We ran r²SCAN on Ag2CO3 in P21/m and found that its E above hull is 0.0 meV per atom, its cohesive energy is 4.50 eV/atom and its density is 6.10 g/cc. Measurements on it find a density of 6.077 g/cm³ (given as specific gravity).
When CsO8 in C2/m is calculated with r²SCAN (remark: without LO-TO splitting), the maximum zone-center phonon frequency (no LO-TO splitting) is 1514 1/cm.
We ran r2SCAN+rVV10 on trigonal BaMg2P2(0001) with a trigonal PtSe2(0001) overlayer and found that its d_min (film–substrate) is 2.82 Å and its interfacial dipole is 0.910 eV.
We ran r²SCAN on W2BiAgO8 in I-4 and found that its r2SCAN gap without SOC is 2.76 eV.
When Y11Ge10 in I4/mmm is calculated with RPBE (remark: −1.31 eV and −0.90 eV on other faces), the RPBE-calculated hydrogen adsorption energy ΔE_H* is -1.13 eV.
We ran r²SCAN on CuNiBaGe2 in I-4m2 and found that its Vzz(Ge) is 9.03 ×10²¹ V/m², its Ge quadrupolar asymmetry parameter ηQ is 0.30, its Ge NQCC (absolute value) is 42.8 MHz and its frequency of the uppermost Ge NQR line is 7.08 MHz.
When NbBaP2O8 in P-3m1 is calculated with SevenNet-0 (machine-learned potential), the G_VRH is 17.22 GPa, the isotropic Young's modulus in the Voigt–Reuss–Hill (VRH) scheme is 47.37 GPa, the elastic stiffness coefficient c11 is 107.5 GPa, the elastic stiffness coefficient c12 is 77.43 GPa, the elastic stiffness coefficient c13 is 41.78 GPa and the elastic stiffness coefficient c33 is 69.77 GPa.
We ran r2SCAN+rVV10 on the 2D heterostructure MoSeS/BiTeCl and found that its interlayer adhesion energy is 12.16 meV/Å^2 and its interlayer separation is 3.335 Å.
When Ni4FeRu in Pmmm is calculated with SevenNet-0 (machine-learned potential), the E_f is 0.08 eV/atom.
When Zn4SbPN6 in Cm is calculated with r²SCAN, the conduction-band effective mass is 0.22 m_e.
We ran r2SCAN + spin-orbit coupling on electrons in cubic ZrC (remark: The undoped crystal's own electrons and holes change the coefficient by 10 μV/K or more up to 10²¹ per cm³ at 300 K, up to 10²¹ at 600 K and up to 10²¹ at 900 K, and the second set's often at heavier doping and lower temperature too. Those values hang on the overlap, and on giving electrons and holes the same relaxation time. r2SCAN can close a real gap. HSE06 gives these bands no gap) and found that its maximum power factor per unit relaxation time (PF/τ) at 300 K is 2.8 ×10¹⁰ W/(m K² s), its maximum power factor per unit relaxation time (PF/τ) at 600 K is 9.1 ×10¹⁰ W/(m K² s) and its maximum power factor per unit relaxation time (PF/τ) at 900 K is 15 ×10¹⁰ W/(m K² s).
When interstitial hydrogen segregated at the TiN(001)/Si(001) interface (0.67 x 10^14 cm^-2) is calculated with r²SCAN (remark: the contact is strongly strained; an idealized interface; this method failed its lab check), the ΔE_seg (bulk Si → interface) is -1.81 eV and the E_seg (relative to bulk TiN) is -2.52 eV.
When C12H7FeNO3S3 in P21 is calculated with r2SCAN+rVV10, the conduction-band effective mass normal to the (001) plane is 2.0 m_e, the me*[100] is 3.6 m_e and the effective electron mass in the b direction is 4.0 m_e.
When GaPdCaGe2 in I-4m2 is calculated with r²SCAN, the ε1 at 633 nm is 2.2 and the dielectric loss factor ε″ at 633 nm wavelength is 19.
When ZnAlON in Pmc21 is calculated with r2SCANh, the total (electronic + ionic) dielectric constant is 8.7.
When Sc3Fe8Al in P3m1 is calculated with r²SCAN, the r²SCAN-calculated μ_0M_s is 0.00 T.
When Cr2Ir3Zn in P4/mmm is calculated with r²SCAN, the ħω_p (intraband, unscreened) is 4.38 eV, the minimum unscreened ħω_p over polarizations is 3.03 eV, the plasmonic quality factor −ε1/ε2 at 633 nm is 0.22, the αs (opaque sample) is 34 %, the fraction of daylight transmitted by a 10-nm-thick film is 15 % and the width of the energy range where the principal components of Re ε differ in sign is 0.00 eV.
When ZrNiAu in I4mm is calculated with r²SCAN, the reflectance at 450 nm is 49 %, the reflectance at 550 nm is 50 %, the reflectance at 633 nm is 48 % and the reflectance at 650 nm is 48 %.
We ran r²SCAN on AlGa3O6 in R-3 and found that its E above hull is 21 meV per atom, its cohesive energy is 5.29 eV/atom and its density is 5.90 g/cc.
We ran r2SCAN+rVV10 on PdO2 in R-3m (at T = 300 K) and found that its κ_lat is 200 W/m·K, its lattice contribution to thermal conductivity in the isotopically pure limit is 250 W/m·K, its lattice thermal conductivity at a crystallite size of 100 nm is 69 W/m·K, its lattice heat diffusivity is 80 mm²/s, its CV is 2.56 MJ/(m³ K) and its specific-heat-weighted anharmonic phonon linewidth in percent of frequency is 0.20.
We ran r²SCAN on Ag6YCa5 in Cmmm and found that its maximum ρλ over the transport axes is 14.2 ×10⁻¹⁶ Ω m².
We ran r2SCAN with HSE06 band edges on TiSiO4 in F-43m (remark: only lower bounds) and found that its n-type doping limit (E_CBM − EF) is -0.55 eV.
When HgCd2Mg2SeTe4 in Cm (-3% biaxial strain in (010), no Poisson relaxation) is calculated with HSE, the calculated E_gap is 1.70 eV.
We ran r2SCAN+rVV10 shifted to the HSE06 gap on AgCmSe2 in P-421m and found that its calculated energy difference ΔE (absorption onset minus band gap) is 0.39 eV, its threshold energy for direct absorption of 10 per micrometer is 2.81 eV, its direct-transition absorption coefficient α(589 nm) is 0.28 per μm and its photovoltaic efficiency limit of a 0.5 μm film from direct optical transitions is 14.9 %.
We ran r²SCAN on BaCa2LaRu in P4/mmm and found that its volume per atom is 37.3 Å³ per atom.
We ran r2SCAN+rVV10 on cubic Ca4Al6O13(100) with a cubic InAs(100) overlayer and found that its ideal work of separation is 0.83 J/m^2, its d_min (film–substrate) is 2.16 Å and its interfacial dipole is 1.52 eV.
We ran r²SCAN on Sn4Cu3MgBa2 in P-4m2 and found that its Im ε_inter at ħω = 0.5 eV is 52, its Im ε_inter at ħω = 0.75 eV is 28, its Im ε_inter at ħω = 1 eV is 20, its Im ε_inter at ħω = 1.25 eV is 15, its Im ε_inter at ħω = 1.5 eV is 14 and its Im ε_inter at ħω = 2 eV is 9.0.
When Ru3Mo in P-6m2 (at T = 600 K) is calculated with r²SCAN (remark: metallic, and in good metals electrons carry most of the heat; by r2SCAN, their part is 41 W/(m K) at 300 K; the lattice part leaves out scattering by electrons, so may be too high), the lattice thermal conductivity κL in the a direction is 13 W/m·K, the b-axis lattice thermal conductivity is 13 W/m·K and the κL along c is 8.5 W/m·K.
We ran r2SCAN+rVV10 on La6GeAs3S2 in C2/m and found that its 46 component of the elastic stiffness tensor in Voigt notation is -8.9 GPa.
We ran r²SCAN on GaPtPdHf in F-43m and found that its wavelength at the reflectance minimum is 580 nm and its reflectance at the dip minimum is 37 %.
We ran HSE on substitutional selenium on the bromine site in beta-ZrNBr (remark: further charges may be stable) and found that its (−/0) thermodynamic transition level above the valence band edge is 0.57 eV and its (−/0) thermodynamic transition level below the conduction band edge is 1.79 eV.
We ran HSE on AgInSe2 in Pna21 and found that its calculated E_gap is 1.04 eV. As measured, AgInSe2 (chalcopyrite, I-42d) has a band gap of 1.24 eV (300 K).